Calculated properties

[DFT (PBEsol)] SrAl2PtPb (space group I4mm): elastic constant C33 = 107.8 GPa, elastic constant C44 = 31.40 GPa, Poisson's ratio (Hill average) = 0.312, longitudinal speed of sound in a polycrystal = 3.759 km/s, transverse speed of sound in a polycrystal = 1.965 km/s, elastic Debye temperature = 231.6 K
[r2SCAN meta-GGA] Ni5AuGa4 (space group P4/mmm) (remark: metallic, and in good metals electrons carry most of the heat): bulk over shear modulus = 3.77, longitudinal sound speed = 4.82 km/s, transverse sound speed = 2.13 km/s, mean sound speed = 2.41 km/s, Debye temperature = 310 K, minimum lattice thermal conductivity = 0.95 W/(m K)
[r2SCAN meta-GGA] skutterudite Sn3Ir2Se3 (space group R-3): electron effective mass = 0.36 m_e
[r2SCAN+rVV10] SrLaRh (space group P3m1): wavelength (dip in reflectance) = 420 nm, reflectance (dip in reflectance) = 43 %
[r2SCAN+rVV10 shifted to the HSE06 gap] C20H34N6NiO4 (space group P-1): refractive index at long wavelengths = 1.66, electronic permittivity = 2.77, refractive index at 589 nm = 1.69, birefringence at long wavelengths = 0.131, birefringence at 589 nm = 0.147, Abbe number = 36
[HSE06 + spin-orbit coupling] Sr3InRhO6 (space group R-3c), conduction electrons: highest power factor over relaxation time (300 K) = 2.7 ×10¹⁰ W/(m K² s), highest power factor over relaxation time (600 K) = 7.2 ×10¹⁰ W/(m K² s), highest power factor over relaxation time (900 K) = 13 ×10¹⁰ W/(m K² s)
[the learned potential PET-MAD, at its own relaxed structure and not DFT's] Au2MoO4 (space group P4_2/mcm): volume in a learned potential, at its own relaxed structure = 15.93 Å³ per atom, formation energy in a learned potential, at its own relaxed structures = -1.100 eV per atom, energy above rivals in a learned potential, at its own relaxed structures = 111 meV per atom
[r2SCAN meta-GGA] (0001)-oriented BiScMoO6 surface (space group P-31c), top layer a half layer of Bi, then 3 O: surface energy = 0.29 J/m2
[r2SCAN meta-GGA] Ba4IrAg (space group C2/c): mean Bader charge (Ba) = 0.96 e, mean Bader charge (Ir) = -2.24 e, mean Bader charge (Ag) = -1.60 e
[r2SCAN meta-GGA] Na/diamond(111) Schottky contact: interface energy = 4.66 J/m²
[r2SCAN+rVV10] K4BaBr6 (space group Cmcm): hole mass (along c) = 1.2 m_e, hole mass (along b) = 6.8 m_e, hole mass (along a) = 7.5 m_e
[r2SCAN meta-GGA] Ca2CuSn (space group P4/mmm): unscreened plasma energy of free electrons = 5.44 eV, least unscreened plasma energy over polarisations = 3.18 eV, lowest plasmon = 11.68 eV, plasmonic quality −ε1/ε2 at 633 nm = 0.35, sunlight absorbed by an opaque piece = 34 %, daylight through a 10 nm film = 35 %